With r2SCAN, we obtain for La3Mo2WN6 (C2/m) a conventional cell volume (Z = 2) of 346.1 Å³.

With r2SCAN+rVV10, we obtain for Mg2ZnO3 (Cmc2_1) a volume of the conventional unit cell (24 atoms) of 281.3 Å³ and a volume per atom of 11.72 Å³.

With PBEsol, we obtain for Sc4AlN5 (R-3m) a unit-cell volume (hexagonal axes) of 318.6 Å³, a number of formula units Z of 3 and a volume per atom of 10.62 Å³.

Calculations on Y8C4O3 (C2/m) with r2SCAN yield a unit cell volume of 497.4 Å³ and a number of formula units Z of 2.